Computed values

Crystal  Space group  Method  Bulk modulus [GPa]
Hf3Ni3Bi3Sb  R3c, No. 161  r2SCAN+rVV10  125
Sr4In3Ge  Pmm2, No. 25  r²SCAN  32
HfTa3Nb  Cmcm, No. 63  r²SCAN  171
Mg5Pt4Au  P4/mmm  r²SCAN  126
L21 ScNi2In  -  r²SCAN  133
Cd2HgTe3  P3m1, No. 156  LDA  45
La4Ir3Ga  Pmm2, No. 25  r²SCAN  78
NiCu4Zn4  I4/mmm, No. 139  r²SCAN  137